* BrSe2Tl5 (I4/mcm, tetragonal): r2SCAN+rVV10 conventional cell volume 960.6 Å³, number of atoms in the cell 32, volume per atom 30.02 Å³
* MnP-type GePd: SevenNet-l3i5 (machine-learned potential) cell volume V (8 atoms) 133.7 Å³
* Ca2OSnSr (P4/mmm, tetragonal): LAK volume of the conventional unit cell 123.4 Å³, number of formula units Z 1
* PbZrO3 (P4mm): WC unit-cell volume 72.10 Å³, number of formula units Z 1
* ordered ZnS0.25Se0.25Te0.5 (P3m1, trigonal): PBE unit cell volume (16 atoms) 410.1 Å³
* Co4FeW3 (I4/mmm, tetragonal): PBEsol volume of the unit cell 193.6 Å³, number of formula units Z 2
* Be4CdTe5 (I-4, tetragonal): r2SCAN+rVV10 volume of the unit cell (20 atoms) 489.0 Å³
* Ir2RhSc (P4/mmm, tetragonal): HSE06 volume of the unit cell 59.22 Å³, number of atoms in the cell 4
* zinc blende CHf: r²SCAN unit cell volume 126.6 Å³, number of atoms in the cell 8
* Bi3SnS6 (P21/m): r2SCAN+rVV10 unit cell volume (Z = 2) 514.8 Å³
* Au2InPd (I-4m2, tetragonal): PBEsol unit cell volume 136.3 Å³, number of formula units Z 2
* TiPtS2Se2 (Pm): MACE-MPA-0+D3(BJ) (machine-learned potential) volume of the unit cell (12 atoms) 242.3 Å³